Formula	Symmetry	Method	Result
AgZn$_{2}$Al	#166	r²SCAN	conventional cell volume (hexagonal axes, Z = 3) 185.9 Å³
L12 Ni$_{3}$In	-	PBEsol	conventional cell volume 49.92 Å³; number of atoms in the cell 4